DFT results

r2SCAN predicts that CuAgIn2 [Amm2, #38] has a plasma frequency of 7.79 eV, a Fermi-surface rms average of vF of 12.2 ×10⁵ m/s, a ρ0λ product of 10.3 ×10⁻¹⁶ Ω m², a minimum plasma energy ħω_p of 7.26 eV, a maximum plasma energy ħω_p of 8.21 eV and a product of resistivity and electron mean free path along the most favourable axis of 9.26 ×10⁻¹⁶ Ω m².

r2SCAN predicts that Y2NiIr [Amm2, #38] has a compression modulus of 97 GPa.

HSE06 gives Sr5P8 [C2/m, #12] (temperature: 600) a largest principal value of the lattice thermal conductivity tensor at 600 K (HSE06, phonon BTE) of 1.18 W m⁻¹ K⁻¹, a directionally averaged lattice thermal conductivity κL of the isotopically pure crystal at 600 K from the HSE06 phonon BTE of 1.09 W m⁻¹ K⁻¹, a HSE06-BTE ratio of four-phonon to total scattering for heat-conducting modes at T = 600 K of 17.2 %, a MFP below which phonons contribute 50% of κ_lat at 600 K (HSE06, BTE) of 8.5 nm, a HSE06 lattice thermal conductivity in the a direction at 600 K from the phonon BTE of 1.07 W m⁻¹ K⁻¹ and a κph,b (600 K, HSE06 BTE) of 1.04 W m⁻¹ K⁻¹.

r2SCAN predicts that SrNiZn3 [Cmcm, #63] has a colour parameter L* of 80, an a* coordinate in CIELAB color space of 1, a CIELAB yellow-blue coordinate b* of 2 and a CIE 1976 a,b chroma of 2.

r2SCAN with HSE06 band edges gives a Mg-on-Cu substitution in La3Cu3Sb4 [I-43d, #220] an E(+/0) - E_VBM of 0.53 eV and an E_CBM - E(+/0) of 0.01 eV.

PBEsol gives V3Hf2Ta3C8 [P2/m, #10] (remark: without LO-TO splitting) a maximum zone-center phonon frequency (no LO-TO splitting) of 731 1/cm.

r2SCAN+rVV10 and r2SCAN gives K5Te3 [I4/m, #87] a centre of the most intense infrared absorption band of 94 1/cm, an integrated molar absorption coefficient of the strongest IR band of 148 km/mol, a total infrared intensity of 641 km/mol and a frequency of the highest polar LO mode of 159 1/cm.

r2SCAN+rVV10 predicts that RbTaCl6 [C2/c] has a rubidium phonon band centre of 57 1/cm, a tantalum phonon band centre of 133 1/cm and a chlorine phonon band centre of 183 1/cm.

r2SCAN gives LaMg2SnGe [I4mm, #107] a N(EF) with SOC of 0.48 per eV per atom.

rVV10 predicts that ZrTeHBr [R3m] (remark: without LO-TO splitting) has a maximum zone-center phonon frequency (no LO-TO splitting) of 1015 1/cm.

r2SCAN and r2SCAN+rVV10 gives GaPSe3S [P1, #1] a static εr of 9.1.

r2SCAN predicts that Ag2ZnSiS4 [Pmn21, #31] has an upper bound on the polarization switching barrier of 249 meV per atom, a potential-well depth of the polar phase (upper limit) of 249 meV per atom, an upper limit of the intrinsic coercive field of 64.2 MV/cm and an E_nonpolar − E_polar of 249 meV per atom.

r2SCAN predicts that the NiSi0.5Ge0.5(010)/Si0.5Ge0.5(001) contact (remark: an idealized interface; this method failed its lab check) has a Schottky barrier height for electrons of 0.54 eV and a Schottky barrier height to p-type material, φBp of 0.06 eV.

r2SCAN gives ordered MnSb0.5As0.5 [P-6m2, #187] a Mn-site Vzz of -2.20 ×10²¹ V/m², a Mn quadrupolar asymmetry parameter ηQ of 0.00, a Mn quadrupolar coupling magnitude of 17.6 MHz, a highest-frequency Mn NQR line of 5.27 MHz, a Sb-site Vzz of 0.97 ×10²¹ V/m² and a Sb quadrupolar asymmetry parameter ηQ of 0.00.

r2SCAN with the coupling to phonons gives Ti2MoC2N [P63/mmc, #194] (spin-orbit: if heavy) a γ (r2SCAN, with SOC correction if any) of 14.38 mJ/(mol K²).

r2SCAN+rVV10 gives FrCr5Te8 [C2/m, #12] a mean net atomic charge of Fr from Bader analysis of 0.78 e, a mean net atomic charge of Cr from Bader analysis of 1.00 e and a mean net atomic charge of Te from Bader analysis of -0.72 e.

HSE06 gives Nb4SiTe4 [Pbam, #55] a calculated bandgap of 0.00 eV.

r2SCAN+U predicts that AlMoO4 [Cmmm, #65] has a compression modulus of 246 GPa.

r2SCAN with HSE06 band edges gives a N-on-O substitution in high-pressure clinoenstatite (MgSiO3) (site (0.15, 0.44, 0.58), multiplicity 8, Wyckoff letter f) (remark: further charges may be stable) an emission bandwidth at 300 K for electron capture by a center of charge 0 of 0.85 eV.

r2SCAN+rVV10 predicts that AgIBr [P-1, #2] has a stiffness coefficient c44 of 11.3 GPa, a stiffness coefficient c55 of 4.0 GPa, a stiffness coefficient c66 of 6.8 GPa, a stiffness coefficient c14 of -2.1 GPa, a stiffness coefficient c15 of -4.2 GPa and a stiffness coefficient c16 of -1.9 GPa.

r2SCAN gives CaZrGe2O7 [C2, #5] (remark: signs depend on the cell's orientation) an EO coefficient r22 of -0.46 pm/V and an EO coefficient r12 of -0.08 pm/V.

r2SCAN+rVV10 gives MnInSn2S5 [P21, #4] a stiffness coefficient c44 of 21.1 GPa, a stiffness coefficient c55 of 3.1 GPa, a stiffness coefficient c66 of 9.6 GPa, a stiffness coefficient c15 of -0.2 GPa, a stiffness coefficient c25 of -2.3 GPa and a stiffness coefficient c35 of 6.5 GPa.

r2SCAN+rVV10, against HSE06's band edges gives B on C's site in GeSi13C14 [P3] an acceptor ionisation energy (EA − EV) of 0.65 eV and a depth of the deepest CTL from the closest band edge of 0.65 eV.

r2SCAN + spin-orbit coupling gives p-type conduction in Mg4B6O13 [I-43m, #217] (remark: The holes are so heavy that they may hop rather than move in bands, which the calculation assumes) a maximum power factor per unit relaxation time (PF/τ) at 300 K of 23 ×10¹⁰ W/(m K² s), a maximum power factor per unit relaxation time (PF/τ) at 600 K of 24 ×10¹⁰ W/(m K² s) and a maximum power factor per unit relaxation time (PF/τ) at 900 K of 24 ×10¹⁰ W/(m K² s).